Computed values

According to DFT-r2SCAN, Al$_4$HfY (space group F$\bar{4}$3m) has a shear modulus of 85.6 GPa, a Young's modulus of 202 GPa, a Poisson's ratio of 0.18, a mass density of 5.59 g/cm³, a hydrostatic bulk modulus of 105 GPa and an A$_U$ of 0.04. According to DFT-r2SCAN, ZnFe$_2$Ti$_3$ (space group P4/mmm) has a saturation magnetisation μ_0M_s of 0.041 T and a spin polarization at E$_F$ of 12 %. According to r2SCAN+rVV10 shifted to the HSE06 gap, C$_{10}$H$_8$ClNO (space group P$\bar{1}$) has a long-wavelength refractive index of 1.90, a high-frequency dielectric constant ε$_∞$ of 3.61, a real part of the complex refractive index at 589 nm of 1.98, a long-wavelength birefringence of 0.608, a birefringence value (Δn) at λ = 589 nm of 0.717 and a reciprocal dispersive power of 15. At the r2SCAN+D4 level, Al$_2$CaTe$_2$Se$_2$ (space group Pnc2) (in the SrAl$_2$Te$_2$Se$_2$ lattice) shows an average ε$_∞$ of 5.746 and a n$_∞$ (orientational average) of 2.397. At the DFT-r2SCAN level, InRuY$_2$ (space group P4/mmm) shows a DOS(E$_F$) of 0.40 per eV per atom. At the DFT-r2SCAN level, Ni14IrGe (space group Amm2) shows a first-neighbor distance r(Ni–Ni) of 2.45 Å and a d$_{NN}$(Ir–Ge) of 2.48 Å. According to r2SCAN+rVV10, ThCu$_2$Ba$_2$Se$_5$ (space group C2/m) has a V$_{zz}$(Ba) of 5.19 ×10²¹ V/m², an asymmetry parameter η of the Ba EFG tensor of 0.51, a magnitude of C$_Q$(Ba) of 29.6 MHz, a maximum barium nuclear quadrupole resonance (NQR) frequency of 15.4 MHz, a V$_{zz}$(Cu) of 1.22 ×10²¹ V/m² and an asymmetry parameter η of the Cu EFG tensor of 0.10. At the r2SCAN+rVV10 with HSE06 band edges level, P2/c YTaO4(010) on P-421m BaS3(101) shows an E$_v$(YTaO$_4$) - E$_v$(BaS$_3$) of -3.12 eV and an E$_c$(YTaO$_4$) - E$_c$(BaS$_3$) of 0.0619 eV. According to r2SCAN+rVV10, AlCdSbSe (space group R3m) has a m* of holes parallel to the (001) plane of 0.31 m0 and a c-axis hole effective mass of 1.9 m0. According to DFT-r2SCAN, UOs2 (space group Fd-3m) has a DOS(E$_F$) of 1.27 per eV per atom. According to DFT-r2SCAN, Au$_4$CdK$_2$S$_4$ (space group Ibam) has an energy above the hull (EAH) of 0.0 meV per atom, an E$_{coh}$ of 3.26 eV per atom, a mass density of 6.68 g/cm³ and a formation energy with SOC of -0.681 eV per atom. According to r2SCAN+D3(BJ), a 2D slab of Sn$_2$VTiS$_8$ (space group P2/m) (number of layers: 1) has a cleavage energy E$_{cl}$ of 0.34 J/m^2. At the r2SCAN + spin-orbit coupling level, conduction electrons in Cu$_3$YS$_3$ (space group P$\bar{3}$1m) shows a thermoelectric power at 600 K and a carrier density of 1e+18 cm⁻³ of -712 uV/K, a thermoelectric power at 600 K and a carrier density of 1e+19 cm⁻³ of -514 uV/K, a thermoelectric power at 600 K and a carrier density of 1e+20 cm⁻³ of -319 uV/K and a thermoelectric power at 600 K and a carrier density of 1e+21 cm⁻³ of -145 uV/K. According to r2SCAN+rVV10 shifted to the HSE06 gap, Sc$_2$LiBr$_6$ (space group C2/c) has a theoretical absorption threshold measured from the band-gap energy of 0.20 eV, an optical absorption edge at 10 μm⁻¹ (direct transitions only) of 1.89 eV and an ideal solar cell efficiency for a 0.5 μm thick absorber with direct absorption only of 22.3 %. According to r2SCAN+rVV10, SiTe (space group Cmc21) (+0.75% uniaxial strain along [001]) (remark: doubtful: two programs disagree under rev-vdW-DF2) has a b lattice parameter of 14.69 Å. At the r2SCAN+D3(BJ) level, CuAgC8N6 (space group Cm) (remark: doubtful: it relaxed to a cell whose proportions differ from the given one's by over 8%) shows a formation enthalpy of 0.40 eV per atom.